monoclinic SbAs3S4Te2 in Cm, No. 8, in the unit cell of SbGa3S4Te2
functional: M08-HX
theoretical minimum direct band gap: 3.186 eV

monoclinic ordered W0.5Mo0.5S1.5Se0.5 in P2/m, No. 10, two-dimensional structure, 2-layer slab
functional: rVV10
theoretical minimum direct band gap: 1.417 eV

monoclinic lead tellurite (PbTeO3) in P21/c, No. 14
functional: DD-r2SCANH
theoretical minimum direct band gap: 4.566 eV

rhombohedral titanium dichloride (TiCl2) in R3m, No. 160
functional: LC-ωPBE
theoretical minimum direct band gap: 5.057 eV

trigonal ordered Cs0.5K0.5AgTe in P-3m1, No. 164
functional: PBEsol+D3(BJ)
theoretical minimum direct band gap: 0.667 eV

Hf3S2SeTe3 in R3
functional: HSEsol
theoretical minimum direct band gap: 1.139 eV

perovskite potassium zinc fluoride in Pm-3m, No. 221
functional: DFT (PBEsol)
theoretical minimum direct band gap: 5.522 eV

tetragonal YInN2 in I-42d, No. 122, in the unit cell of YGaN2
functional: DFT (PBEsol)
theoretical minimum direct band gap: 2.263 eV

orthorhombic Ba3ZrTi2O9 in Amm2, No. 38, (001)-plane biaxial strain: +0.5%
functional: hybrid DFT (HSE06)
theoretical minimum direct band gap: 3.669 eV

monoclinic Ag2NaInBr4 in P2/m, No. 10, in the unit cell of K2NaInBr4
functional: TPSSh
theoretical minimum direct band gap: 3.135 eV

tungstenite (tungsten disulfide) in P63/mmc, No. 194
functional: rMGGAC
theoretical minimum direct band gap: 2.072 eV
experiment: smallest direct gap 2.0 eV (300 K, A exciton transition energy, exciton binding not added)

orthorhombic BaSeBr in Immm, No. 71
functional: DFT (PBEsol)
theoretical minimum direct band gap: 1.723 eV

monoclinic ordered AlP0.8Sb0.2 in Cm, No. 8
functional: optB86b-vdW
theoretical minimum direct band gap: 0.835 eV

Na5H4F in R-3m, +0.5% biaxial strain in the (0001) plane
functional: DD-r2SCANH
theoretical minimum direct band gap: 7.108 eV

triclinic CuC2NH2Br in P-1, No. 2, (010)-plane biaxial strain: -2.4%
functional: HSE06+D3(BJ)
theoretical minimum direct band gap: 2.472 eV

SrZnF4 in I41/a, +1.5% biaxial strain in the (100) plane, other dimensions held
functional: DFT (r2SCAN)
theoretical minimum direct band gap: 5.783 eV

tetragonal ordered Mg0.5Cd0.5Se0.5S0.5 in I41md, No. 109
functional: PBE0-1/3
theoretical minimum direct band gap: 3.249 eV

monoclinic C10H16N4O4 in P21/c, No. 14, P = 1 GPa
functional: HSE06+D3(BJ)
theoretical minimum direct band gap: 4.935 eV

orthorhombic YSeI in Pmmn, No. 59, (001)-plane biaxial strain: -3%
functional: sX-LDA
theoretical minimum direct band gap: 2.426 eV
strain energy E_s: 17.07 meV per atom
mean in-plane stress σ_∥ (positive = tensile): -2.712 GPa

trigonal MnPdPtO6 in P-31c, No. 163, (0001)-layered antiferromagnetic order
functional: SCAN+rVV10
theoretical minimum direct band gap: 1.852 eV

Zn3SnHg2S6 in P1, -3.6% uniaxial strain along [100], other dimensions held
functional: hybrid DFT (HSE06)
theoretical minimum direct band gap: 1.946 eV
strain energy E_s: 8.772 meV per atom
stress along the uniaxial loading direction (positive for tension): -3.355 GPa

SbAs3Te6 in P21/m, +2.4% biaxial strain in the (001) plane
functional: r2SCAN0
theoretical minimum direct band gap: 1.574 eV

monoclinic Hf4SnS10 in C2/m, No. 12
functional: HSE06+D3(BJ)
theoretical minimum direct band gap: 1.980 eV

monoclinic CsHF in C2/m, No. 12, P = 1.5 GPa
functional: DD-RSH-CAM
theoretical minimum direct band gap: 10.75 eV

triclinic ordered YAl1.5In0.5N3 in P1, No. 1
functional: DFT (r2SCAN)
theoretical minimum direct band gap: 2.743 eV

rhombohedral CuIrS2 in R-3m, No. 166, (11-20) surface plane, thickness t = 14.3 Å
functional: OFR2
theoretical minimum direct band gap: 0.299 eV

Sn4Pb2STe5 in P3m1, +3% uniaxial strain along [11-20], other dimensions held
functional: DFT (PBEsol)
remark: doubtful: the gap is so narrow that the bands may be crossed or inverted
theoretical minimum direct band gap: 0.201 eV

Ba2SH2 in P-3m1, at 6 GPa
functional: DD-r2SCANH
theoretical minimum direct band gap: 3.906 eV

cubic strontium metasilicate (SrSiO3) in Pm-3m, No. 221
functional: LC-ωPBE
theoretical minimum direct band gap: 11.23 eV

NaYO2 in R3m
functional: B3PW91
theoretical minimum direct band gap: 5.998 eV

rhombohedral CaCd2ZnSe4 in R3m, No. 160, P = 2 GPa
functional: MS0
theoretical minimum direct band gap: 1.254 eV

AsTlF6 in R-3
functional: ωB97X
theoretical minimum direct band gap: 7.510 eV